compound, space group, case, method, remark, result
Hf2ZrSe6, C2/m, holes, r2SCAN+SOC, "The undoped crystal's own electrons and holes change the coefficient by 10 μV/K or more up to 10¹⁸ per cm³ at 600 K and up to 10¹⁹ at 900 K, and the second set's often at heavier doping and lower temperature too. Those values hang on the gap, and on giving electrons and holes the same relaxation time. r2SCAN usually makes a gap too narrow. HSE06 gives these bands a gap of 0.77 eV", Seebeck coefficient at 600 K and a carrier concentration of 1e+18 cm⁻³ 282 uV/K; Seebeck coefficient at 600 K and a carrier concentration of 1e+19 cm⁻³ 335 uV/K; Seebeck coefficient at 600 K and a carrier concentration of 1e+20 cm⁻³ 174 uV/K; Seebeck coefficient at 600 K and a carrier concentration of 1e+21 cm⁻³ 62 uV/K
Ca₂Sb₂S₅, P2₁/c, hole-type charge carriers, r2SCAN+SOC, -, Seebeck coefficient at 600 K and a carrier concentration of 1e+18 cm⁻³ 582 uV/K; Seebeck coefficient at 600 K and a carrier concentration of 1e+19 cm⁻³ 384 uV/K; Seebeck coefficient at 600 K and a carrier concentration of 1e+20 cm⁻³ 196 uV/K; Seebeck coefficient at 600 K and a carrier concentration of 1e+21 cm⁻³ 66 uV/K
WNa₆P₄, P6₃mc, hole-type charge carriers, r2SCAN+SOC, "The undoped crystal's own electrons and holes change the coefficient by 10 μV/K or more up to 10¹⁸ per cm³ at 900 K, and the second set's often at heavier doping and lower temperature too. Those values hang on the gap, and on giving electrons and holes the same relaxation time. r2SCAN usually makes a gap too narrow. HSE06 gives these bands a gap of 1.80 eV", Seebeck coefficient at 600 K and a carrier concentration of 1e+18 cm⁻³ 772 uV/K; Seebeck coefficient at 600 K and a carrier concentration of 1e+19 cm⁻³ 574 uV/K; Seebeck coefficient at 600 K and a carrier concentration of 1e+20 cm⁻³ 375 uV/K; Seebeck coefficient at 600 K and a carrier concentration of 1e+21 cm⁻³ 181 uV/K
cubic BaF₂, Fm3̄m, hole-type charge carriers, r2SCAN+SOC, "The holes are so heavy that they may hop rather than move in bands, which the calculation assumes", Seebeck coefficient at 600 K and a carrier concentration of 1e+18 cm⁻³ 928 uV/K; Seebeck coefficient at 600 K and a carrier concentration of 1e+19 cm⁻³ 730 uV/K; Seebeck coefficient at 600 K and a carrier concentration of 1e+20 cm⁻³ 532 uV/K; Seebeck coefficient at 600 K and a carrier concentration of 1e+21 cm⁻³ 333 uV/K
orthorhombic Ru₂Si₃, -, hole-type charge carriers, HSE06+SOC, -, Seebeck coefficient at 600 K and a carrier concentration of 1e+18 cm⁻³ 432 uV/K; Seebeck coefficient at 600 K and a carrier concentration of 1e+19 cm⁻³ 239 uV/K; Seebeck coefficient at 600 K and a carrier concentration of 1e+20 cm⁻³ 86 uV/K
Ruddlesden-Popper Cd₂Rb₃Cl₇, -, hole-type charge carriers, r2SCAN+SOC, -, Seebeck coefficient at 600 K and a carrier concentration of 1e+18 cm⁻³ 761 uV/K; Seebeck coefficient at 600 K and a carrier concentration of 1e+19 cm⁻³ 563 uV/K; Seebeck coefficient at 600 K and a carrier concentration of 1e+20 cm⁻³ 364 uV/K; Seebeck coefficient at 600 K and a carrier concentration of 1e+21 cm⁻³ 157 uV/K
Zr₃Lu₄O₁₂, P1̄, conduction electrons, r2SCAN+SOC, -, Seebeck coefficient at 600 K and a carrier concentration of 1e+18 cm⁻³ -690 uV/K; Seebeck coefficient at 600 K and a carrier concentration of 1e+19 cm⁻³ -492 uV/K; Seebeck coefficient at 600 K and a carrier concentration of 1e+20 cm⁻³ -297 uV/K; Seebeck coefficient at 600 K and a carrier concentration of 1e+21 cm⁻³ -122 uV/K
C₄H₈BNaO₄, C2/c, hole-type charge carriers, r2SCAN+SOC, -, Seebeck coefficient at 600 K and a carrier concentration of 1e+18 cm⁻³ 735 uV/K; Seebeck coefficient at 600 K and a carrier concentration of 1e+19 cm⁻³ 536 uV/K; Seebeck coefficient at 600 K and a carrier concentration of 1e+20 cm⁻³ 338 uV/K; Seebeck coefficient at 600 K and a carrier concentration of 1e+21 cm⁻³ 138 uV/K
Ca₂BaAs₂, P3̄m1, hole-type charge carriers, HSE06+SOC, -, Seebeck coefficient at 600 K and a carrier concentration of 1e+18 cm⁻³ 732 uV/K; Seebeck coefficient at 600 K and a carrier concentration of 1e+19 cm⁻³ 535 uV/K; Seebeck coefficient at 600 K and a carrier concentration of 1e+20 cm⁻³ 343 uV/K; Seebeck coefficient at 600 K and a carrier concentration of 1e+21 cm⁻³ 179 uV/K
InGeO₃, C2/c, hole-type charge carriers, HSE06+SOC, -, Seebeck coefficient at 600 K and a carrier concentration of 1e+18 cm⁻³ 729 uV/K; Seebeck coefficient at 600 K and a carrier concentration of 1e+19 cm⁻³ 531 uV/K; Seebeck coefficient at 600 K and a carrier concentration of 1e+20 cm⁻³ 335 uV/K; Seebeck coefficient at 600 K and a carrier concentration of 1e+21 cm⁻³ 152 uV/K
Ag2ZnSiO4, I-4, electrons, HSE06+SOC, -, Seebeck coefficient at 600 K and a carrier concentration of 1e+18 cm⁻³ -452 uV/K; Seebeck coefficient at 600 K and a carrier concentration of 1e+19 cm⁻³ -258 uV/K; Seebeck coefficient at 600 K and a carrier concentration of 1e+20 cm⁻³ -96 uV/K
Ag2CuTaTe4, P-42m, electrons, HSE06+SOC, -, Seebeck coefficient at 600 K and a carrier concentration of 1e+18 cm⁻³ -683 uV/K; Seebeck coefficient at 600 K and a carrier concentration of 1e+19 cm⁻³ -485 uV/K; Seebeck coefficient at 600 K and a carrier concentration of 1e+20 cm⁻³ -290 uV/K; Seebeck coefficient at 600 K and a carrier concentration of 1e+21 cm⁻³ -115 uV/K
CdBeSe2, Pna21, holes, r2SCAN+SOC, -, Seebeck coefficient at 600 K and a carrier concentration of 1e+18 cm⁻³ 596 uV/K; Seebeck coefficient at 600 K and a carrier concentration of 1e+19 cm⁻³ 400 uV/K; Seebeck coefficient at 600 K and a carrier concentration of 1e+20 cm⁻³ 217 uV/K; Seebeck coefficient at 600 K and a carrier concentration of 1e+21 cm⁻³ 76 uV/K
CaSi7N10, Pc, holes, r2SCAN+SOC, -, Seebeck coefficient at 600 K and a carrier concentration of 1e+18 cm⁻³ 761 uV/K; Seebeck coefficient at 600 K and a carrier concentration of 1e+19 cm⁻³ 562 uV/K; Seebeck coefficient at 600 K and a carrier concentration of 1e+20 cm⁻³ 365 uV/K; Seebeck coefficient at 600 K and a carrier concentration of 1e+21 cm⁻³ 172 uV/K
AgAuCl4, C2/c, holes, r2SCAN+SOC, "The undoped crystal's own electrons and holes change the coefficient by 10 μV/K or more up to 10¹⁸ per cm³ at 600 K and up to 10¹⁹ at 900 K, and the second set's often at heavier doping and lower temperature too. Those values, of which some even have their sign reversed, hang on the gap, and on giving electrons and holes the same relaxation time. r2SCAN usually makes a gap too narrow. HSE06 gives these bands a gap of 1.83 eV", Seebeck coefficient at 600 K and a carrier concentration of 1e+18 cm⁻³ 647 uV/K; Seebeck coefficient at 600 K and a carrier concentration of 1e+19 cm⁻³ 538 uV/K; Seebeck coefficient at 600 K and a carrier concentration of 1e+20 cm⁻³ 344 uV/K; Seebeck coefficient at 600 K and a carrier concentration of 1e+21 cm⁻³ 163 uV/K
Nb₆SrO₁₆, Amm2, hole-type charge carriers, r2SCAN+SOC, -, Seebeck coefficient at 600 K and a carrier concentration of 1e+18 cm⁻³ 724 uV/K; Seebeck coefficient at 600 K and a carrier concentration of 1e+19 cm⁻³ 526 uV/K; Seebeck coefficient at 600 K and a carrier concentration of 1e+20 cm⁻³ 328 uV/K; Seebeck coefficient at 600 K and a carrier concentration of 1e+21 cm⁻³ 141 uV/K
NaAsS₂, P2₁/c, conduction electrons, r2SCAN+SOC, -, Seebeck coefficient at 600 K and a carrier concentration of 1e+18 cm⁻³ -585 uV/K; Seebeck coefficient at 600 K and a carrier concentration of 1e+19 cm⁻³ -388 uV/K; Seebeck coefficient at 600 K and a carrier concentration of 1e+20 cm⁻³ -200 uV/K; Seebeck coefficient at 600 K and a carrier concentration of 1e+21 cm⁻³ -60 uV/K
Na₃BS₃, C2/c, conduction electrons, HSE06+SOC, -, Seebeck coefficient at 600 K and a carrier concentration of 1e+18 cm⁻³ -723 uV/K; Seebeck coefficient at 600 K and a carrier concentration of 1e+19 cm⁻³ -525 uV/K; Seebeck coefficient at 600 K and a carrier concentration of 1e+20 cm⁻³ -329 uV/K; Seebeck coefficient at 600 K and a carrier concentration of 1e+21 cm⁻³ -147 uV/K
NaAsF₆, Fm3̄m, conduction electrons, HSE06+SOC, -, Seebeck coefficient at 600 K and a carrier concentration of 1e+18 cm⁻³ -555 uV/K; Seebeck coefficient at 600 K and a carrier concentration of 1e+19 cm⁻³ -358 uV/K; Seebeck coefficient at 600 K and a carrier concentration of 1e+20 cm⁻³ -172 uV/K; Seebeck coefficient at 600 K and a carrier concentration of 1e+21 cm⁻³ -50 uV/K
Ba₂GeS₄, P2₁/m, hole-type charge carriers, HSE06+SOC, -, Seebeck coefficient at 600 K and a carrier concentration of 1e+18 cm⁻³ 640 uV/K; Seebeck coefficient at 600 K and a carrier concentration of 1e+19 cm⁻³ 442 uV/K; Seebeck coefficient at 600 K and a carrier concentration of 1e+20 cm⁻³ 248 uV/K
parkerite-type Bi₂Pd₃Se₂, -, hole-type charge carriers, HSE06+SOC, -, Seebeck coefficient at 600 K and a carrier concentration of 1e+18 cm⁻³ -8 uV/K; Seebeck coefficient at 600 K and a carrier concentration of 1e+19 cm⁻³ -8 uV/K; Seebeck coefficient at 600 K and a carrier concentration of 1e+20 cm⁻³ -8 uV/K; Seebeck coefficient at 600 K and a carrier concentration of 1e+21 cm⁻³ -13 uV/K
Sn₃SeS₂, P3̄m1, hole-type charge carriers, HSE06+SOC, -, Seebeck coefficient at 600 K and a carrier concentration of 1e+18 cm⁻³ -22 uV/K; Seebeck coefficient at 600 K and a carrier concentration of 1e+19 cm⁻³ 66 uV/K; Seebeck coefficient at 600 K and a carrier concentration of 1e+20 cm⁻³ 128 uV/K; Seebeck coefficient at 600 K and a carrier concentration of 1e+21 cm⁻³ 65 uV/K
Ga₂S₃, R3̄m, hole-type charge carriers, r2SCAN+SOC, "The undoped crystal's own electrons and holes change the coefficient by 10 μV/K or more up to 10¹⁹ per cm³ at 600 K and up to 10²⁰ at 900 K, and the second set's often at heavier doping and lower temperature too. Those values, of which some even have their sign reversed, hang on the gap, and on giving electrons and holes the same relaxation time. r2SCAN usually makes a gap too narrow", Seebeck coefficient at 600 K and a carrier concentration of 1e+19 cm⁻³ 505 uV/K; Seebeck coefficient at 600 K and a carrier concentration of 1e+20 cm⁻³ 347 uV/K; Seebeck coefficient at 600 K and a carrier concentration of 1e+21 cm⁻³ 164 uV/K
NiLi₂O₂, Immm, conduction electrons, HSE06+SOC, -, Seebeck coefficient at 600 K and a carrier concentration of 1e+18 cm⁻³ -734 uV/K; Seebeck coefficient at 600 K and a carrier concentration of 1e+19 cm⁻³ -536 uV/K; Seebeck coefficient at 600 K and a carrier concentration of 1e+20 cm⁻³ -339 uV/K; Seebeck coefficient at 600 K and a carrier concentration of 1e+21 cm⁻³ -160 uV/K